Computed values

[r²SCAN] HoReB4 [Pbam]: incompressibility = 244 GPa
[r²SCAN] orthorhombic Sc₂InF₇ [Cmmm, no. 65]: E_onset (α = 10 μm⁻¹) = 4.696 eV, reflectance at 589 nm = 7.307 %, refractive index at a wavelength of 589 nm = 1.741, k (589 nm) = 0.000, refractive index at a wavelength of 193 nm = 1.504, k (193 nm) = 0.880
[DSH] rhombohedral Ra₄As₃PH₄ [R3m, no. 160]: calculated band-gap energy = 2.01 eV
[r²SCAN+rVV10] triclinic ScAs₃Se₆ [P1̄, no. 2]: density = 5.05 g/cm3, signed distance to the hull of all other phases (positive above) = 13 meV/atom, crystal binding energy relative to isolated atoms = 3.54 eV atom⁻¹
[r²SCAN+rVV10] triclinic C₃₄H₂₀CaO₈ [P1̄, no. 2]: electron effective mass me* at 7° from a = 5.9 m_e, electron effective mass along a direction 24° from [11̄1̄] = 16 m_e, electron effective mass along a direction 7° from [011̄] = 38 m_e
[BLYP] KAgSe [P4/nmm] (remark: doubtful: it includes the strain energy of another functional's geometry): enthalpy of formation = -0.70 eV atom⁻¹
[HSE] amorphous SiO2, Bi on Si's site, mean over sites (remark: this method failed its lab check; a learned potential made the glass; HSE06 spreads holes too much in silica; only 3 of 6 sites gave a value): effective Hubbard correlation energy U of the defect in the 0 charge state = 1.32 eV
[r²SCAN+rVV10] GaP(110) [F4̄3m]/BaF₂(110) [Fm3̄m] stack, coincidence cell 3: work of separation W_sep = 0.437 J/m2, shortest interatomic distance across the interface = 1.93 Å, interface dipole (ID) = 2.26 eV
[r²SCAN+rVV10 and r²SCAN] monoclinic AgMgInSe₃ [Cm, no. 8]: C44 = 16.8 GPa, C55 = 14.4 GPa, C66 = 9.0 GPa, C15 = -2.2 GPa, C25 = -4.8 GPa, C35 = 6.1 GPa
[r²SCAN+rVV10] orthorhombic Ba₁₁Ga₉C₆₀ [Amm2, no. 38]: volume per atom = 15.1 A^3/atom
[r²SCAN with HSE06 band edges] rhombohedral BaHf(BO₃)₂ [R3̄c, no. 167], fluorine-for-oxygen substitution (F_O) (remark: further charges may be stable): zero-phonon line for hole capture in charge state -1 = 4.37 eV, dFC (hole capture, initial charge state -1) = 1.87 eV, average phonon energy for hole capture in charge state -1 = 79 meV, classical hole capture barrier (q = -1) = 0.83 eV, PL band maximum ħω_max for radiative capture of a VBM hole in charge state -1 = 2.50 eV, full width at half maximum of the emission band at 300 K for hole capture at charge -1 = 0.95 eV
[r²SCAN] LuCuO2 [R-3m], (01-12) surface: r2SCAN E_ads(H₂, molecular) = -0.14 eV